Computed values

compound, space group, theory, plasma energy ħω_p (r2SCAN) [eV], "r2SCAN square-wire resistivity ρ (w = 8 nm, T = 300 K) [micro-ohm cm]", r2SCAN electron-phonon resistivity at 77 K in the Ziman approximation [micro-ohm cm], electron momentum relaxation time at 300 K (Drude model) [fs], "r2SCAN relative temperature coefficient of the electron-phonon resistivity, d(ln ρ)/dT, at 300 K [% per K]", maximum-to-minimum directional resistivity ratio from the r²SCAN functional
rhombohedral Pm2BiI2, R-3m, r2SCAN meta-GGA, 2.85, 52.2, 11.06, 11.8, 0.342, 121.13